With r²SCAN, we obtain for MoN4Zn3 (space group Pmn21, no. 31) a net magnetic moment μ of 0.00 Bohr magnetons per atom.
With GGA-PBEsol, we obtain for Be2IrO6Zn (space group R-3, no. 148) a net magnetic moment μ of 0.11 Bohr magnetons per atom.